- CaMn(CO3)2 (R-3), neutral C vacancy, C-rich: r2SCAN+U unrelaxed formation energy 9.58 eV, change of net moment 2 μB
- Cu3Au-type Sc₃In, neutral Sc monovacancy, under scandium-rich conditions: r²SCAN unrelaxed formation energy 1.79 eV, change of net moment -3 μB
- Ho2In (P63/mmc), neutral In vacancy, In-rich: r²SCAN unrelaxed formation energy 3.45 eV
- HoWB₄ (Pbam, no. 55), neutral B monovacancy, Wyck. 4h, x/a = 0.11, y/b = 0.55, z/c = 0.5, B-rich chemical potentials: r²SCAN unrelaxed formation energy 3.78 eV
- CaSi₂O₅ (P1̄, no. 2), neutral O monovacancy, O-rich chemical potentials, position 2i, (x, y, z) = (0.07, 0.2, 0.39): r²SCAN unrelaxed formation energy 6.22 eV, change of net moment 0.0 μB
- Zr₃Pd₄ (R3̄, no. 148), neutral Pd monovacancy, Wyckoff position 3a at (0, 0, 0), Pd-rich limit: r²SCAN unrelaxed formation energy 1.64 eV, change of net moment 0.0 μB
- Al₆Ge₅ (R3̄c, no. 167), neutral Ge monovacancy, lattice site 18e, (x, y, z) = (0.35, 0, 0.25), at the Ge-rich chemical potential: r²SCAN unrelaxed formation energy 2.86 eV, change of net moment 0.0 μB
- CoNiSi₄ (P4/mmm, no. 123), neutral Ni monovacancy, under nickel-rich conditions: r²SCAN unrelaxed formation energy 2.94 eV, change of net moment 0.0 μB
- WC-type RuB, neutral Ru monovacancy, under ruthenium-rich conditions: r²SCAN unrelaxed formation energy 4.22 eV, change of net moment 0.0 μB
- Cu3Au-type NbIr₃, neutral Ir monovacancy, under iridium-rich conditions: r²SCAN unrelaxed formation energy 3.28 eV, change of net moment 0.0 μB
- Y6MoO12 (R-3), neutral Mo vacancy, Mo-rich: r²SCAN unrelaxed formation energy 18.30 eV, change of net moment 0.0 μB
- Ba₃B₆O₁₁F₂ (P2₁, no. 4), neutral O monovacancy, Wyckoff position 2a at (0.18, 0.76, 0.62), O-rich limit: r²SCAN unrelaxed formation energy 6.98 eV, change of net moment 0.0 μB